Calculated properties

At the r²SCAN level, LaIr2Si2 (I4/mmm) shows a unit cell volume (Z = 2) of 176.5 Å³. According to PET-OMat-S (machine-learned potential), tetragonal Ga₂N₄ScY (P4mm, tetragonal) has a unit cell volume of 94.30 Å³, a number of atoms in the cell of 8 and a volume per atom of 11.79 Å³. At the r²SCAN level, trigonal HfTa₃Ti₂ (P3m1, trigonal) shows a unit cell volume (6 atoms) of 111.8 Å³ and a volume per atom of 18.63 Å³. At the r²SCAN level, GaNbO3 (P21/m) shows a volume of the conventional unit cell of 163.1 Å³ and a number of formula units Z of 2. At the r²SCAN level, MgGaON (Pca21) shows a cell volume V of 187.5 Å³ and a number of atoms in the cell of 16. At the r²SCAN level, cubic GeMnRu₂ (Fm-3m, cubic) shows a volume of the conventional unit cell (16 atoms) of 213.0 Å³. At the RPBE+D3 level, trigonal AlAs₂Ga₂InN₂ (P3m1, trigonal) shows a unit-cell volume of 146.3 Å³, a number of formula units Z of 1 and a volume per atom of 18.29 Å³. According to GGA-PBEsol, tetragonal PdTh₂ (I4/mcm, tetragonal) has a unit cell volume of 305.8 Å³ and a number of atoms in the cell of 12. At the PET-OMAD-S (machine-learned potential) level, rhombohedral Al₄Ge₂RhY (R-3m, rhombohedral) shows a unit cell volume (hexagonal axes, 24 atoms) of 451.6 Å³. According to rSCAN, trigonal Al₃NiPt (P3m1, trigonal) has a unit-cell volume of 73.70 Å³ and a number of formula units Z of 1. At the LDA level, trigonal AlGaP₂ (P3m1, trigonal) shows a unit cell volume of 79.48 Å³ and a number of formula units Z of 1. According to HSE, trigonal BeHPSr (P3m1, trigonal) has a unit cell volume (Z = 1) of 60.64 Å³ and a volume per atom of 15.16 Å³. According to r²SCAN, K3SmF6 (P21/c) has a unit cell volume (Z = 2) of 381.2 Å³ and a volume per atom of 19.06 Å³. At the HSE level, cubic Cs₃HO₄S (P-43m, cubic) shows a volume of the conventional unit cell (Z = 1) of 218.4 Å³. At the bond-order (force field) level, orthorhombic ordered Cd₀.₅Zn₀.₅Te (Aem2, orthorhombic) shows a cell volume (32 atoms) of 977.0 Å³ and a volume per atom of 30.53 Å³. According to PET-OMat-S (machine-learned potential), tetragonal Co₄PdPt₃ (P4mm, tetragonal) has a volume of the unit cell of 106.9 Å³, a number of atoms in the cell of 8 and a volume per atom of 13.36 Å³.